Crystal, Space group, Method, Result
CeAsO3, P21/m, r2SCAN+U, n(As 4p) per atom summed over filled states 1.7; mean energy of the filled arsenic 4p states measured from the valence band edge -5.35 eV; n(O 2p) per atom summed over filled states 4.9; mean energy of the filled oxygen 2p states measured from the valence band edge -4.22 eV
Y3RuO7, "Amm2, No. 38", r2SCAN, n(Y 4d) per atom summed over filled states 1.1; mean energy of the filled yttrium 4d states measured from the valence band edge -2.79 eV; n(Ru 4d) per atom summed over filled states 5.5; mean energy of the filled ruthenium 4d states measured from the valence band edge -4.20 eV; n(O 2p) per atom summed over filled states 4.9; mean energy of the filled oxygen 2p states measured from the valence band edge -2.46 eV
Ru5PtGa6, Immm, r2SCAN, "n(Ga 4p) per atom summed over filled states 2.0; gallium 4p band centre (filled states only, Fermi level at zero) -4.17 eV"
Ba4Cu3Au, "Pmm2, No. 25", r2SCAN, "n(Ba 5p) per atom summed over filled states 6.0; barium 5p band centre (filled states only, Fermi level at zero) -14.35 eV; n(Cu 3d) per atom summed over filled states 9.9; copper 3d band centre (filled states only, Fermi level at zero) -2.82 eV; n(Au 5d) per atom summed over filled states 9.8; gold 5d band centre (filled states only, Fermi level at zero) -4.80 eV"
Rb2SiH2F4, "C2/m, No. 12", r2SCAN, n(Rb 4p) per atom summed over filled states 6.0; mean energy of the filled rubidium 4p states measured from the valence band edge -8.57 eV; n(Si 3p) per atom summed over filled states 1.3; mean energy of the filled silicon 3p states measured from the valence band edge -3.69 eV; n(H 1s) per atom summed over filled states 1.3; mean energy of the filled hydrogen 1s states measured from the valence band edge -1.07 eV
ε-titanium monoxide, -, r2SCAN+U, "n(Ti 3d) per atom summed over filled states 2.6; titanium 3d band centre (filled states only, Fermi level at zero) -3.12 eV; n(O 2p) per atom summed over filled states 4.9; oxygen 2p band centre (filled states only, Fermi level at zero) -7.02 eV"
Y4SnCBi, "Cmcm, No. 63", r2SCAN, "n(Y 4d) per atom summed over filled states 1.9; n(Sn 5s) per atom summed over filled states 1.4; tin 5s band centre (filled states only, Fermi level at zero) -7.68 eV; n(Sn 5p) per atom summed over filled states 3.3; tin 5p band centre (filled states only, Fermi level at zero) -2.18 eV; n(C 2p) per atom summed over filled states 3.3"
Na3WO4Cl, "P4/nmm, No. 129", r2SCAN, n(W 5d) per atom summed over filled states 3.2; mean energy of the filled tungsten 5d states measured from the valence band edge -2.98 eV; n(O 2p) per atom summed over filled states 4.9; mean energy of the filled oxygen 2p states measured from the valence band edge -1.42 eV; n(Cl 3p) per atom summed over filled states 5.8; mean energy of the filled chlorine 3p states measured from the valence band edge -0.80 eV
AgBiPtTe3, "Pnma, No. 62", r2SCAN+rVV10, "n(Ag 4d) per atom summed over filled states 9.8; silver 4d band centre (filled states only, Fermi level at zero) -4.88 eV; n(Bi 6s) per atom summed over filled states 1.9; bismuth 6s band centre (filled states only, Fermi level at zero) -11.20 eV; n(Bi 6p) per atom summed over filled states 2.8; bismuth 6p band centre (filled states only, Fermi level at zero) -3.61 eV"
La3PdGa3Ge2, "P-62m, No. 189", r2SCAN, "n(La 5d) per atom summed over filled states 2.1; lanthanum 5d band centre (filled states only, Fermi level at zero) -2.47 eV; n(La 4f) per atom summed over filled states 0.2; lanthanum 4f band centre (filled states only, Fermi level at zero) -1.86 eV; n(Pd 4d) per atom summed over filled states 9.1; palladium 4d band centre (filled states only, Fermi level at zero) -3.60 eV"
K3Mo2O7Br, "P63/mmc, No. 194", r2SCAN, n(K 3p) per atom summed over filled states 6.0; mean energy of the filled potassium 3p states measured from the valence band edge -11.47 eV; n(Mo 4d) per atom summed over filled states 3.5; mean energy of the filled molybdenum 4d states measured from the valence band edge -4.04 eV; n(O 2p) per atom summed over filled states 4.8; mean energy of the filled oxygen 2p states measured from the valence band edge -2.42 eV
Sc2Fe5AlB2, "P4/mbm, No. 127", r2SCAN, "n(Sc 3d) per atom summed over filled states 2.0; scandium 3d band centre (filled states only, Fermi level at zero) -2.27 eV; n(Fe 3d) per atom summed over filled states 6.8; iron 3d band centre (filled states only, Fermi level at zero) -2.51 eV; n(Al 3p) per atom summed over filled states 2.6; aluminum 3p band centre (filled states only, Fermi level at zero) -3.19 eV"
La2PdGa3, Fmmm, r2SCAN, "n(La 5d) per atom summed over filled states 2.0; lanthanum 5d band centre (filled states only, Fermi level at zero) -2.06 eV; n(La 4f) per atom summed over filled states 0.1; lanthanum 4f band centre (filled states only, Fermi level at zero) -1.40 eV; n(Pd 4d) per atom summed over filled states 9.2; palladium 4d band centre (filled states only, Fermi level at zero) -3.05 eV"
K3Ac3SnS8, "R-3m, No. 166", r2SCAN+rVV10, n(K 3p) per atom summed over filled states 6.0; mean energy of the filled potassium 3p states measured from the valence band edge -12.30 eV; n(Ac 6d) per atom summed over filled states 1.7; n(Ac 5f) per atom summed over filled states 0.5; mean energy of the filled actinium 5f states measured from the valence band edge -1.93 eV; n(Sn 5s) per atom summed over filled states 1.2
IrPdAl4, "C2/m, No. 12", r2SCAN, "n(Ir 5d) per atom summed over filled states 8.2; iridium 5d band centre (filled states only, Fermi level at zero) -3.79 eV; n(Pd 4d) per atom summed over filled states 9.3; palladium 4d band centre (filled states only, Fermi level at zero) -4.45 eV; n(Al 3p) per atom summed over filled states 2.2; aluminum 3p band centre (filled states only, Fermi level at zero) -4.76 eV"
Ti2Pd2InSb, "I-42d, No. 122", r2SCAN, n(Ti 3d) per atom summed over filled states 2.8; mean energy of the filled titanium 3d states measured from the valence band edge -1.53 eV; n(Pd 4d) per atom summed over filled states 9.2; mean energy of the filled palladium 4d states measured from the valence band edge -3.99 eV; n(In 5s) per atom summed over filled states 1.2; mean energy of the filled indium 5s states measured from the valence band edge -5.70 eV
BaSn2Sb2, "I4/mmm, No. 139", r2SCAN+rVV10, "n(Ba 5p) per atom summed over filled states 6.0; barium 5p band centre (filled states only, Fermi level at zero) -14.31 eV; n(Sn 5s) per atom summed over filled states 1.6; tin 5s band centre (filled states only, Fermi level at zero) -7.36 eV; n(Sn 5p) per atom summed over filled states 2.6; tin 5p band centre (filled states only, Fermi level at zero) -3.56 eV"
CsK2CeF6, "R3, No. 146", r2SCAN+U, n(Cs 5p) per atom summed over filled states 5.9; mean energy of the filled cesium 5p states measured from the valence band edge -9.02 eV; n(K 3p) per atom summed over filled states 6.0; mean energy of the filled potassium 3p states measured from the valence band edge -13.97 eV; n(Ce 5d) per atom summed over filled states 1.0; mean energy of the filled cerium 5d states measured from the valence band edge -5.73 eV
Y2CoIr3P4, "P-4m2, No. 115", r2SCAN, "n(Y 4d) per atom summed over filled states 2.2; yttrium 4d band centre (filled states only, Fermi level at zero) -3.13 eV; n(Co 3d) per atom summed over filled states 7.9; cobalt 3d band centre (filled states only, Fermi level at zero) -2.07 eV; n(Ir 5d) per atom summed over filled states 7.9; iridium 5d band centre (filled states only, Fermi level at zero) -3.91 eV"
C12H7Cl4NO2S, "P-1, No. 2", r2SCAN+rVV10, n(C 2p) per atom summed over filled states 2.7; mean energy of the filled carbon 2p states measured from the valence band edge -5.05 eV; n(H 1s) per atom summed over filled states 0.6; mean energy of the filled hydrogen 1s states measured from the valence band edge -6.25 eV; n(O 2p) per atom summed over filled states 4.8; mean energy of the filled oxygen 2p states measured from the valence band edge -3.90 eV
Gd2FeCo2, "Immm, No. 71", r2SCAN, "n(Gd 5d) per atom summed over filled states 2.4; gadolinium 5d band centre (filled states only, Fermi level at zero) -2.07 eV; n(Gd 4f) per atom summed over filled states 7.0; gadolinium 4f band centre (filled states only, Fermi level at zero) -5.04 eV; n(Fe 3d) per atom summed over filled states 6.7; iron 3d band centre (filled states only, Fermi level at zero) -2.56 eV"
Pr4Mn2As5, P-3m1, r2SCAN, "n(Pr 5d) per atom summed over filled states 2.1; n(Mn 3d) per atom summed over filled states 5.5; manganese 3d band centre (filled states only, Fermi level at zero) -3.87 eV; n(As 4s) per atom summed over filled states 1.6; arsenic 4s band centre (filled states only, Fermi level at zero) -10.92 eV; n(As 4p) per atom summed over filled states 4.0"
MgNiAu2, "P4/mmm, No. 123", r2SCAN, "n(Ni 3d) per atom summed over filled states 9.0; nickel 3d band centre (filled states only, Fermi level at zero) -1.09 eV; n(Au 5d) per atom summed over filled states 9.8; gold 5d band centre (filled states only, Fermi level at zero) -5.03 eV"
NbRh6Ga5, "Immm, No. 71", r2SCAN, "n(Nb 4d) per atom summed over filled states 3.9; niobium 4d band centre (filled states only, Fermi level at zero) -3.95 eV; n(Rh 4d) per atom summed over filled states 8.4; rhodium 4d band centre (filled states only, Fermi level at zero) -3.23 eV; n(Ga 4s) per atom summed over filled states 1.0; gallium 4s band centre (filled states only, Fermi level at zero) -8.09 eV"